Formula; Symmetry; Case; Method; Remark; Result
Y6Mg23Ru; Fm-3m; -; DFT-r2SCAN; -; "shortest Y–Ru distance 2.75 angstrom; minimum Mg–Mg interatomic distance 2.92 angstrom"
tetragonal Zn2Sc3Sr; P4/mmm, No. 123; -; PET-OMAD-S (machine-learned potential); -; formation energy -0.12 eV per atom
trigonal ordered Sn0.25Si0.75; P-3m1, No. 164; -; PET-OMAD-S (machine-learned potential); without LO-TO splitting; maximum zone-center phonon frequency (no LO-TO splitting) 456 cm-1
rhombohedral LiNO3 (lithium nitrate); R-3c, No. 167; -; G₀W₀@r2SCAN; -; "minimum direct G0W0 band gap (r2SCAN starting point) 7.77 eV; ΔE_g (direct minus fundamental, G0W0 from r²SCAN) 0.42 eV"
rhombohedral AgCs3S2; R-3c, No. 167; -; r2SCAN+rVV10; -; m_e* 0.46 m_e
triclinic C19H13BrO3S; P-1, No. 2; missing H atom (V_H), 2i Wyckoff site with reduced coordinates (0.44, 0.95, 0.29); r2SCAN+rVV10 with HSE06 band edges; further charges may be stable; "ZPL energy for hole capture by the -1 charge state 2.35 eV; d_FC (hole capture, initial charge state -1) 0.20 eV; average phonon energy ⟨ħω⟩ for hole trapping at a defect of charge -1 121 meV; ΔE_b (classical, nonradiative hole capture, q = -1) 5.89 eV; peak emission energy E_em for hole capture at charge -1 (if radiative) 2.16 eV; emission bandwidth at 300 K for hole capture by a center of charge -1 0.37 eV"
PrP; Fm-3m; -; DFT-HSE06; -; "thermoelectric power of the undoped crystal at 300 K with density-of-states scattering -4 μV K⁻¹; thermoelectric power of the undoped crystal at 600 K with density-of-states scattering -10 μV K⁻¹; thermoelectric power of the undoped crystal at 900 K with density-of-states scattering -16 μV K⁻¹"
orthorhombic NiCoRuV; Pmmm, No. 47; -; MACE-MPA-0 (machine-learned potential); -; formation energy -0.18 eV per atom
C8H4N2Se2; P21/c; on the lattice of C8H4N2S2; DD-r2SCANH; -; computed minimum vertical band gap 4.668 eV
Nb6WCN6; P3m1; -; DFT (LDA); -; D(E) averaged from about 0.4 eV below to about 0.4 eV above E_F 0.172 states/eV per atom
rhombohedral Bi6O8S; R-3, No. 148; neutral missing O atom (V_O), 18f site at (0.05, 0.64, 0.8), O-rich conditions; DFT-r2SCAN; -; formation energy E_f 3.02 eV
HfRuTe; F-43m; -; DFT-r2SCAN; -; formation energy -0.72 eV per atom
AgAlSeS; Pna21; -; r2SCAN+rVV10; -; computed energy band gap 2.26 eV
orthorhombic BaSiO3 (barium metasilicate); P2_12_12_1, No. 19; missing O atom (V_O), crystallographic site 4a located at 0.24, 0.08, 0.9; DD-RSH-CAM; further charges may be stable; "ZPL energy for hole capture by the -1 charge state 7.84 eV; d_FC (hole capture, initial charge state -1) 1.02 eV; average phonon energy ⟨ħω⟩ for hole trapping at a defect of charge -1 55 meV; ΔE_b (classical, nonradiative hole capture, q = -1) 11.38 eV; peak emission energy E_em for hole capture at charge -1 (if radiative) 6.82 eV; emission bandwidth at 300 K for hole capture by a center of charge -1 0.63 eV"
cubic NiCoZrSc; F-43m, No. 216; -; DFT-r2SCAN; -; DOS at E_F 0.74 per eV per atom
tetragonal ordered Hg0.5Cd0.25Zn0.25S; I-42m, No. 121; n-type conduction; HSE06 + SOC; -; "peak thermoelectric power factor per relaxation time at 300 K 1.4 ×10¹⁰ W/(m K² s); peak thermoelectric power factor per relaxation time at 600 K 3.9 ×10¹⁰ W/(m K² s); peak thermoelectric power factor per relaxation time at 900 K 7.0 ×10¹⁰ W/(m K² s)"
trigonal ordered Hg0.5Zn0.5CrO4; P-3m1, No. 164; -; DFT-r2SCAN; -; "m_n* parallel to the (001) plane 3.1 m_e; m_e* along c 9.4 m_e"
trigonal NiMgSrF6; P-31c, No. 163; -; r2SCAN+U; -; "conduction-band density-of-states effective mass 26 m_e; electron effective density of states (Nc) at 300 K 3.4e+21 cm⁻³; separation between the lowest conduction band and the next one of the same spin 0.00 eV; energy of the opposite-spin conduction band minimum above the CBM 0.55 eV; hole DOS mass m_dh 30 m_e; effective density of states for holes at T = 300 K 4.1e+21 cm⁻³"
VCo3Zn2; Cmmm; -; DFT-r2SCAN; -; "3d orbital population per V atom (occupied states) 4.0; vanadium 3d band centre (filled states only, Fermi level at zero) -2.52 eV; 3d orbital population per Co atom (occupied states) 8.0; cobalt 3d band centre (filled states only, Fermi level at zero) -2.19 eV; 3d orbital population per Zn atom (occupied states) 9.9; zinc 3d band centre (filled states only, Fermi level at zero) -7.37 eV"
hessite (silver telluride); -; -; DFT-r2SCAN; -; "mean net atomic charge of Ag from Bader analysis 0.17 e; mean net atomic charge of Te from Bader analysis -0.34 e"
monoclinic Ga5Pd13(1 1 -2) slab; C2/m, No. 12; -; DFT-r2SCAN; -; surface energy σ 1.39 J/m2
HgSnAs2; I-42d; -; MACE-MPA-0 (machine-learned potential); -; atomic volume 29.6 A^3/atom
orthorhombic InNaFr2As2; Ibam, No. 72; -; r2SCAN+rVV10; -; formation energy -0.65 eV per atom
tolbachite (copper(II) chloride); C2/m, No. 12; -; SCAN; in its own antiferromagnetic order; net spin moment 0.00 μB per atom
orthorhombic C4H4N2O2; Pbca, No. 61; -; r2SCAN+rVV10 shifted to the HSE06 gap; -; "index of refraction along a at a wavelength of 589 nm 1.57; index of refraction along b at a wavelength of 589 nm 1.79; refractive index along the c axis at 589 nm 1.56"
Rb2PdCl2F4; I4/mmm; -; DFT-HSE06; -; "computed minimum direct band gap 2.87 eV; computed fundamental gap including spin–orbit effects 2.81 eV"
Na3CoO3; P-1; -; r2SCAN+U; -; "average self-force constant of Na 63 N/m; average self-force constant of Co 339 N/m; average self-force constant of O 163 N/m"
Hg3Sb2As4; C2/c; (110) surface; r2SCAN+rVV10; -; surface energy σ 0.53 J/m2
Ba3CoRu2O9; Cmcm; (001) surface, ending in half a plane of Co over BaO3; r2SCAN+U; -; surface relaxation Δz of the outer Co atoms (relative to the slab center, outward positive) -0.57 angstrom
rhombohedral Ga4C3; R-3m, No. 166; under biaxial strain of +1.6% in the (0001) plane; DFT-r2SCAN; -; lowest optical phonon frequency at Γ (imaginary shown as negative) 95.45 cm-1
trigonal IrMgKCl6; P-31c, No. 163; -; r2SCAN + SOC; -; "VB spin splitting 0.00 meV; coefficient α of the SOC-induced valence-band spin splitting 0.00 eV Å; CB spin splitting 0.00 meV; conduction band spin splitting parameter α_c 0.00 eV Å"
amorphous Ta80P20; -; -; DFT-r2SCAN; a learned potential made the glass; "constant-volume specific heat (harmonic approximation, 100 K) 0.109 J g⁻¹ K⁻¹; constant-volume specific heat (harmonic approximation, 150 K) 0.132 J g⁻¹ K⁻¹; constant-volume specific heat (harmonic approximation, 200 K) 0.144 J g⁻¹ K⁻¹; constant-volume specific heat (harmonic approximation, 250 K) 0.150 J g⁻¹ K⁻¹; constant-volume specific heat (harmonic approximation, 300 K) 0.154 J g⁻¹ K⁻¹; constant-volume specific heat (harmonic approximation, 400 K) 0.159 J g⁻¹ K⁻¹"